First-principles data

Sr6TiRu2O12 (C2/m, no. 12) was studied in r²SCAN, where its conventional cell volume equals 573.3 Å³ and its number of atoms in the cell equals 42.
Within r²SCAN, Y2Be2O5 (Pc, no. 7) is found to have a unit cell volume (Z = 2) of 196.2 Å³.
CaPd4In2 (I4/mcm, no. 140) was studied in GGA-PBEsol, where its volume of the unit cell (28 atoms) equals 539.4 Å³ and its volume per atom equals 19.27 Å³.
AsNO (I212121, no. 24) was studied in LDA, where its cell volume equals 175.3 Å³, its number of formula units Z equals 4 and its volume per atom equals 14.61 Å³.